Calculations on SScSe in C2/m, monoclinic with HSE06 yield a unit-cell volume (12 atoms) of 273.7 Å³.
With r2SCAN+rVV10, we obtain for thallium chromium neptunium selenide (Tl₂CrNpSe₄) in P2/m, monoclinic a unit-cell volume of 212.5 Å³ and a number of atoms in the cell of 8.